Computed values

Si2SO3 (space group C2) / PET-OMAD-S (machine-learned potential) / cell volume (12 atoms): 199.9 Å³
CoAuCu2Sn4 (space group P2/m) / PBEsol / unit cell volume (Z = 1): 150.1 Å³ / volume per atom: 18.76 Å³